DFT results

At the DFT (r2SCAN) level, Sc₂AgGa₂ [C2/m] shows an E_hull of 30 meV atom⁻¹, an atomisation energy per atom of 3.85 eV per atom, a density of states at the Fermi energy of 0.51 per eV per atom, a band-structure Sommerfeld coefficient γ_band of 6.00 mJ/(mol K²) and a density of 5.84 g/cm^3.

At the DFT (r2SCAN) level, Mg8Rh2Ir [C2/m] shows an E_hull of 30 meV atom⁻¹, an atomisation energy per atom of 3.22 eV per atom, a density of states at the Fermi energy of 0.31 per eV per atom, a band-structure Sommerfeld coefficient γ_band of 8.0 mJ/(mol K²), a density of 5.22 g/cm^3 and a DFT+SOC formation energy of -0.333 eV per atom.

At the r2SCAN+rVV10 level, Ca₂PtBi [P4/mmm] shows an E_hull of 144 meV atom⁻¹, an atomisation energy per atom of 4.16 eV per atom, a density of states at the Fermi energy of 0.28 per eV per atom, a band-structure Sommerfeld coefficient γ_band of 2.68 mJ/(mol K²), a density of 8.04 g/cm^3 and a DFT+SOC formation energy of -0.850 eV per atom.

At the DFT (r2SCAN) level, Mg₃Ga₂Al₃ [P6₃/mmc] shows an E_hull of 81 meV atom⁻¹, an atomisation energy per atom of 2.72 eV per atom, a density of states at the Fermi energy of 0.23 per eV per atom, a band-structure Sommerfeld coefficient γ_band of 4.40 mJ/(mol K²) and a density of 3.16 g/cm^3.

At the DFT (r2SCAN) level, Zr₃Ni₆Zn₂ [Im-3m] shows an E_hull of 13 meV atom⁻¹, an atomisation energy per atom of 4.78 eV per atom, a density of states at the Fermi energy of 0.57 per eV per atom, a band-structure Sommerfeld coefficient γ_band of 14.7 mJ/(mol K²) and a density of 8.13 g/cm^3.

At the r2SCAN+rVV10 level, Y₆Sb₂AsTe₃ [C2/m] shows an E_hull of 10 meV atom⁻¹, an atomisation energy per atom of 5.12 eV per atom, a density of states at the Fermi energy of 0.34 per eV per atom, a band-structure Sommerfeld coefficient γ_band of 9.6 mJ/(mol K²), a density of 6.00 g/cm^3 and a DFT+SOC formation energy of -1.600 eV per atom.

According to PBEsol+DMFT, La₄NiPdN₄ [Cmmm] has a Sommerfeld coefficient γ of 0.71 mJ/(mol K²).

At the DFT (r2SCAN) level, LaPtCuGe₂ [P4/nmm] shows an E_hull of 0.0 meV atom⁻¹, an atomisation energy per atom of 5.08 eV per atom, a density of states at the Fermi energy of 0.36 per eV per atom, a band-structure Sommerfeld coefficient γ_band of 4.30 mJ/(mol K²), a density of 9.52 g/cm^3 and a DFT+SOC formation energy of -0.820 eV per atom.

According to DFT (r2SCAN), Mg8Au2Ge [Immm] has an E_hull of 83 meV atom⁻¹, an atomisation energy per atom of 2.55 eV per atom, a density of states at the Fermi energy of 0.29 per eV per atom, a band-structure Sommerfeld coefficient γ_band of 7.5 mJ/(mol K²), a density of 5.12 g/cm^3 and a DFT+SOC formation energy of -0.342 eV per atom.

At the DFT (r2SCAN) level, Sr₂RhPt₃Ge₄ [P-4m2] shows an E_hull of 13 meV atom⁻¹, an atomisation energy per atom of 5.00 eV per atom, a density of states at the Fermi energy of 0.45 per eV per atom, a band-structure Sommerfeld coefficient γ_band of 10.6 mJ/(mol K²), a density of 9.90 g/cm^3 and a DFT+SOC formation energy of -0.830 eV per atom.

According to DFT (r2SCAN), half-Heusler ScAuSn has a vibrational entropy at 50 K of 13.2 J/(mol K), a vibrational entropy at 100 K of 40.2 J/(mol K), a vibrational entropy at 200 K of 82.2 J/(mol K), a vibrational entropy at 298 K of 110.1 J/(mol K), a vibrational entropy at 600 K of 161.1 J/(mol K) and a vibrational entropy at 1000 K of 199.2 J/(mol K).

According to PET-MAD, harmonic, on a structure that the potential relaxed and DFT didn't, Si₂Se₃ [C2/m] has an edge ratio ν_high/ν_low of the lowest-lying vibrational band gap predicted by an ML potential (1 for a gapless spectrum) of 1.41, a zero-point vibrational energy (ZPVE) from a machine-learning interatomic potential of 41.7 meV atom⁻¹ and a harmonic lattice entropy at 298 K from ML force field phonons of 160.5 J/(mol K).